{"compound": "Cu3Ga3Te4Se2", "space_group": "C2", "system": "Mg-for-Cu substitution (Mg_{Cu}), Wyck. 4c, x/a = 0.04, y/b = 0, z/c = 0.29", "method": "r2SCAN+rVV10 with HSE06 band edges", "E(1+/0) - E_VBM [eV]": 1.30, "E_CBM - E(1+/0) [eV]": 0.01}
{"compound": "La4Si2O7Se3", "space_group": "I41/amd", "system": "N-for-Se substitution (N_{Se}), on the 4b lattice site at 0, 0.25, 0.38", "method": "hybrid DFT (HSE06)", "remark": "further charges may be stable", "E(0/1-) - E_VBM [eV]": 0.51, "E_CBM - E(0/1-) [eV]": 2.82}
{"compound": "cesium lithium mercury telluride CsLiHgTe2", "space_group": "I-4m2", "system": "Ag-for-Hg substitution (Ag_{Hg})", "method": "hybrid DFT (HSE06)", "remark": "further charges may be stable", "E(1+/1-) - E_VBM [eV]": 0.12, "E_CBM - E(1+/1-) [eV]": 1.39}
{"compound": "Mg2Ga2SeS4", "space_group": "P-3m1", "system": "Se vacancy", "method": "r2SCAN+rVV10 with HSE06 band edges", "remark": "further charges may be stable", "E(2+/1+) - E_VBM [eV]": 1.20, "E_CBM - E(2+/1+) [eV]": 0.14, "E(1+/0) - E_VBM [eV]": 1.31, "E_CBM - E(1+/0) [eV]": 0.03}